Simulation summary

SnCrAgSe4 (Imma), evaluated at temperature T = 300 K by r²SCAN → lattice thermal conductivity κ_L 3.0 W m-1 K-1, κ_lat without phonon-isotope scattering 3.0 W m-1 K-1, κ_lat (grain size 100 nm) 1.7 W m-1 K-1, lattice contribution to the thermal diffusivity 1.8 mm²/s, C_V 1.65 MJ/(m³ K), heat-capacity-weighted anharmonic phonon linewidth as a percentage of frequency 1.9
AuAgMg2As2 (Pm) by r²SCAN → plasma energy ħω_p 0.98 eV, root-mean-square Fermi velocity 3.67 ×10⁵ m/s, resistivity–mean free path product (ρλ) 203 ×10⁻¹⁶ Ω m², smallest principal plasma frequency 0.91 eV, maximum plasma frequency 1.03 eV, resistivity scaling figure of merit ρλ for the best axis 182 ×10⁻¹⁶ Ω m²